We ran PBEsol on V3Si [Pm-3m] and found that its unit cell volume is 51.03 Å³ and its number of formula units Z is 1.

We ran LDA on In4ISe2S [#8] and found that its unit cell volume is 439.0 Å³ and its number of atoms in the cell is 16.

When Mg2Zn3SeSTe3 [C2221] is calculated with PET-OMAD-S+D3(BJ) (machine-learned potential), the unit cell volume is 1031 Å³, the number of atoms in the cell is 40 and the volume per atom is 25.77 Å³.

We ran PET-OMat-S (machine-learned potential) on Cs2CeCl6 [#164] and found that its unit cell volume is 319.3 Å³ and its number of atoms in the cell is 9.

We ran r2SCAN+D4 on P4TeS4 [#2] and found that its unit cell volume is 481.5 Å³ and its number of atoms in the cell is 18.

When Ta6FeSb2 [P-62m] is calculated with HISS, the unit cell volume is 158.6 Å³ and the number of formula units Z is 1.

We ran SevenNet-0+D3(BJ) (machine-learned potential) on MgCdZn2O4 [#156] and found that its unit cell volume is 105.0 Å³ and its number of formula units Z is 1.

When Pb4SnSe2Te3 [I4mm] is calculated with r2SCAN+rVV10, the unit cell volume is 634.2 Å³ and the number of atoms in the cell is 20.

We ran PBEsol on ordered YCd0.5Zn0.5AsO [#115] and found that its unit cell volume is 140.6 Å³ and its number of atoms in the cell is 8.

When HfZrN2O [#8] is calculated with PBEsol, the unit cell volume is 353.6 Å³ and the number of formula units Z is 6.

We ran PBEsol on wurtzite MgTe and found that its unit cell volume (4 atoms) is 133.4 Å³.

We ran WC on CsKBi2O5 [#1] and found that its unit cell volume is 206.1 Å³ and its number of formula units Z is 1.

We ran r2SCAN on Na6Si2S7 [#15] and found that its unit cell volume (Z = 4) is 1340 Å³.

We ran HISS on LuNiP2 [#129] and found that its unit cell volume (Z = 2) is 123.3 Å³.

We ran HSE06 on Ag2ZnSiSe2S2 [#5] and found that its unit cell volume (16 atoms) is 362.4 Å³.

When Ge3Sn [Fm-3m] is calculated with LDA, the unit cell volume is 322.0 Å³ and the number of atoms in the cell is 16.

We ran r2SCAN on LiY2CuSe4 [#10] and found that its unit cell volume (16 atoms) is 370.6 Å³.

When NaH [#194] is calculated with PBEsol, the unit cell volume (4 atoms) is 55.75 Å³ and the volume per atom is 13.94 Å³.

When WMoS3Te [#156] is calculated with MACE-MPA-0+D3(BJ) (machine-learned potential), the unit cell volume is 115.2 Å³ and the number of formula units Z is 1.

We ran r2SCAN on NaMnHO [#24] and found that its unit cell volume is 208.0 Å³ and its number of atoms in the cell is 16.

When Ni3Ga [#139] is calculated with r2SCAN, the unit cell volume (8 atoms) is 88.50 Å³.

When Te7S2 [#5] is calculated with r2SCAN+rVV10, the unit cell volume is 585.2 Å³ and the number of atoms in the cell is 18.

When SnSi2Ge3 [#9] is calculated with PBE, the unit cell volume (Z = 4) is 584.0 Å³.

We ran LDA on YSc3In2N6 [#12] and found that its unit cell volume (24 atoms) is 288.2 Å³.